Q: What does r2SCAN give for WAl₂ [Cmcm, No. 63]?
A: The plasma frequency is 2.25 eV, the rms Fermi velocity is 3.38 ×10⁵ m/s, the resistivity times mean free path is 36.0 ×10⁻¹⁶ Ω m², the lowest plasma frequency is 1.81 eV, the highest plasma frequency is 2.46 eV and the resistivity times mean free path along best axis is 30.3 ×10⁻¹⁶ Ω m².

Q: What does r2SCAN give for ScPtAl₅ [P4/mmm, No. 123]?
A: The plasma frequency is 5.14 eV, the rms Fermi velocity is 7.63 ×10⁵ m/s, the resistivity times mean free path is 15.0 ×10⁻¹⁶ Ω m², the lowest plasma frequency is 3.85 eV, the highest plasma frequency is 5.67 eV and the resistivity times mean free path along best axis is 12.4 ×10⁻¹⁶ Ω m².

Q: What does r2SCAN give for Sc₂SnC [R-3m, No. 166]?
A: The plasma frequency is 4.80 eV, the rms Fermi velocity is 6.48 ×10⁵ m/s, the resistivity times mean free path is 17.8 ×10⁻¹⁶ Ω m², the lowest plasma frequency is 1.95 eV, the highest plasma frequency is 5.71 eV and the resistivity times mean free path along best axis is 13.5 ×10⁻¹⁶ Ω m².

Q: What does r2SCAN give for Hf₄Zr₂In₃N₃ [C2/c, No. 15]?
A: The plasma frequency is 3.50 eV, the rms Fermi velocity is 4.68 ×10⁵ m/s, the resistivity times mean free path is 19.8 ×10⁻¹⁶ Ω m², the lowest plasma frequency is 3.37 eV, the highest plasma frequency is 3.57 eV and the resistivity times mean free path along best axis is 18.8 ×10⁻¹⁶ Ω m².

Q: What does r2SCAN give for Sr₃Ag₃Ga [C2/m, No. 12]?
A: The plasma frequency is 2.77 eV, the rms Fermi velocity is 3.60 ×10⁵ m/s, the resistivity times mean free path is 26.2 ×10⁻¹⁶ Ω m², the lowest plasma frequency is 2.04 eV, the highest plasma frequency is 3.18 eV and the resistivity times mean free path along best axis is 20.9 ×10⁻¹⁶ Ω m².

Task: estimate the r2SCAN result for Zr4MnGa3 [Pmm2].
Answer: plasma frequency 2.61 eV, rms Fermi velocity 2.86 ×10⁵ m/s, resistivity times mean free path 22.8 ×10⁻¹⁶ Ω m², lowest plasma frequency 0.69 eV, highest plasma frequency 3.38 eV and resistivity times mean free path along best axis 13.6 ×10⁻¹⁶ Ω m²

Task: estimate the r2SCAN result for CaLaMgAg [P4mm, No. 99].
Answer: plasma frequency 3.45 eV, rms Fermi velocity 4.26 ×10⁵ m/s, resistivity times mean free path 19.1 ×10⁻¹⁶ Ω m², lowest plasma frequency 2.49 eV, highest plasma frequency 3.84 eV and resistivity times mean free path along best axis 15.2 ×10⁻¹⁶ Ω m²

Q: What does r2SCAN give for Ca₄Mg₃ [R-3, No. 148]?
A: The plasma frequency is 3.57 eV, the rms Fermi velocity is 4.22 ×10⁵ m/s, the resistivity times mean free path is 17.6 ×10⁻¹⁶ Ω m², the lowest plasma frequency is 3.54 eV, the highest plasma frequency is 3.63 eV and the resistivity times mean free path along best axis is 17.4 ×10⁻¹⁶ Ω m².

Task: estimate the r2SCAN result for HfNi₂Cu [Pmmn, No. 59].
Answer: plasma frequency 4.47 eV, rms Fermi velocity 4.57 ×10⁵ m/s, resistivity times mean free path 12.1 ×10⁻¹⁶ Ω m², lowest plasma frequency 3.33 eV, highest plasma frequency 5.18 eV and resistivity times mean free path along best axis 9.30 ×10⁻¹⁶ Ω m²

Task: estimate the r2SCAN result for Sr8Ag2Al [Cm].
Answer: plasma frequency 1.76 eV, rms Fermi velocity 2.68 ×10⁵ m/s, resistivity times mean free path 45.2 ×10⁻¹⁶ Ω m², lowest plasma frequency 1.53 eV, highest plasma frequency 1.87 eV and resistivity times mean free path along best axis 39.2 ×10⁻¹⁶ Ω m²

Q: What does r2SCAN give for Ca₄Ag₃Ga [P4/mmm, No. 123]?
A: The plasma frequency is 5.44 eV, the rms Fermi velocity is 6.75 ×10⁵ m/s, the resistivity times mean free path is 12.9 ×10⁻¹⁶ Ω m², the lowest plasma frequency is 4.63 eV, the highest plasma frequency is 5.80 eV and the resistivity times mean free path along best axis is 10.9 ×10⁻¹⁶ Ω m².

Task: estimate the r2SCAN result for Sr2RhCu [Amm2].
Answer: plasma frequency 2.20 eV, rms Fermi velocity 3.73 ×10⁵ m/s, resistivity times mean free path 42.6 ×10⁻¹⁶ Ω m², lowest plasma frequency 1.78 eV, highest plasma frequency 2.50 eV and resistivity times mean free path along best axis 31.9 ×10⁻¹⁶ Ω m²